Calculated properties

With HSE, we obtain for NaBaBO3 (space group #12) a total spin moment of 0.00 μB per formula unit.
With r2SCAN+rVV10, we obtain for Li5AsH2 (space group #65) a total spin moment of 0.00 μB per formula unit.
With r²SCAN, we obtain for SrNi2GeN (space group #63) a total spin moment of 1.03 μB per formula unit.
Calculations on YCo3B2 (space group #191) with r²SCAN yield a total spin moment of 0.00 μB per formula unit.
Calculations on CsLi3F4 (space group P-62c) with GGA-PBE yield a total spin moment of 0.00 μB per formula unit.
Calculations on HfCu3 (space group #225) with r²SCAN yield a total spin moment of 0.00 μB per formula unit.
Calculations on La2TiFeO6 (space group #123) with r²SCAN (remark: another spin order may be lower) yield a total spin moment of 3.91 μB per formula unit.
Calculations on La2I3Cl3 (space group #174) with r²SCAN yield a total spin moment of 0.00 μB per formula unit.
Calculations on Zn3PrBi2 (space group P-3m1) with PBEsol+SOC (remark: another spin order may be lower) yield a total spin moment of 2.46 μB per formula unit.
With HSE, we obtain for Cs4GeO4 (space group #15) a total spin moment of 0.00 μB per formula unit.
With HSE, we obtain for TaGe2 (space group P6222) a total spin moment of 0.00 μB per formula unit.
Calculations on LiScO2 (space group #141) with r²SCAN yield a total spin moment of 0.00 μB per formula unit.
Calculations on CaNi12B6 (space group #166) with r²SCAN yield a total spin moment of 0.00 μB per formula unit.
With GGA-PBEsol, we obtain for Hf2HgBBi2 (space group #12) a total spin moment of 0.00 μB per formula unit.
Calculations on SnICl (space group #31) with rev-vdW-DF2 yield a total spin moment of 0.00 μB per formula unit.
With r2SCAN+U, we obtain for Li2PbW2TeO12 (space group #13) a total spin moment of 0.00 μB per formula unit.
With r²SCAN, we obtain for Ti4GeC3 (space group #194) a total spin moment of 0.00 μB per formula unit.
Calculations on Na2CuBr4 (space group #65) with PBEsol+SOC (remark: another spin order may be lower) yield a total spin moment of 0.99 μB per formula unit.
Calculations on VS4Br (space group C2/c) with r2SCAN+rVV10 yield a total spin moment of 0.00 μB per formula unit.
Calculations on Cu2ZnSiTe2S2 (space group #5) with HSE06+D3 yield a total spin moment of 0.00 μB per formula unit.
Calculations on Cu2TiO3(SeO3) (space group #57) with r2SCAN+rVV10 yield a total spin moment of 0.00 μB per formula unit.
Calculations on EuCaHfTiO6 (space group #216) with GGA-PBE (remark: another spin order may be lower) yield a total spin moment of 6.99 μB per formula unit.
With r²SCAN, we obtain for Cu4Ga3AlSe8 (space group #81) a total spin moment of 0.00 μB per formula unit.
Calculations on KNd2NbO6 (space group #12) with r²SCAN (remark: 4f moments left out) yield a total spin moment of 0.00 μB per formula unit.
With r2SCAN+rVV10, we obtain for KIn3Se4 (space group #97) a total spin moment of 0.00 μB per formula unit.
Calculations on Tm3S4 (space group C2/m) with r²SCAN (remark: 4f moments left out) yield a total spin moment of 0.00 μB per formula unit.
Calculations on BaRu2O7 (space group Ama2) with r²SCAN (remark: the magnetic order is undecided) yield a total spin moment of 1.97 μB per formula unit.
With GGA-PBE, we obtain for MnVO4 (space group #31) (remark: another spin order may be lower) a total spin moment of 4.00 μB per formula unit.
Calculations on 1T-PdSe2 with GGA-PBEsol yield a total spin moment of 0.00 μB per formula unit.
Calculations on CrSe2 (space group #63) with r2SCAN+rVV10 yield a total spin moment of 0.00 μB per formula unit.
Calculations on Ca5MgSnO8 (space group Immm) with HSE yield a total spin moment of 0.00 μB per formula unit.
Calculations on Rb2AuRhCl6 (space group #225) with HSEsol yield a total spin moment of 0.00 μB per formula unit.